DFT results

Calculations on La2Cu2Ag (Cmmm) with r2SCAN yield a R at λ = 450 nm of 40 %, a R at λ = 550 nm of 55 %, a R at λ = 633 nm of 67 % and a R at λ = 650 nm of 69 %.